{"compound": "TlMnZrTe3", "space_group": "Cmcm", "method": "r²SCAN+rVV10", "Mn-site μ_spin magnitude (incl. SOC) [Bohr magnetons]": 4.07, "Zr-site μ_spin magnitude (incl. SOC) [Bohr magnetons]": 0.34, "net μ_spin (SOC) [μB per formula unit]": 4.00}